Calculated properties

r²SCAN + SOC predicts that Ba4PdO6 (space group R-3c) has a 900 K conductivity-to-relaxation-time ratio (undoped) of 0.00036 ×10¹⁸ per Ω m s. r²SCAN + SOC gives Au2SbS2 (space group C2/m) (remark: The undoped crystal's own electrons and holes change the coefficient by 10 μV/K or more up to 10¹⁸ per cm³ at 600 K and up to 10¹⁹ at 900 K, and the second set's often at heavier doping and lower temperature too. Those values, of which some even have their sign reversed, hang on the gap, and on giving electrons and holes the same relaxation time. r2SCAN usually makes a gap too narrow. HSE06 gives these bands a gap of 1.18 eV) a 600 K conductivity-to-relaxation-time ratio (undoped) of 0.0097 ×10¹⁸ per Ω m s and a 900 K conductivity-to-relaxation-time ratio (undoped) of 0.19 ×10¹⁸ per Ω m s.